Within r²SCAN, with a core hole, BePdPt [#123] (element: Pd) is found to have a mean Pd 3d5/2 BE (with core hole) of 336.15 eV and a site-to-site spread in Pd 3d5/2 binding energy (max − min) of 1.82 eV.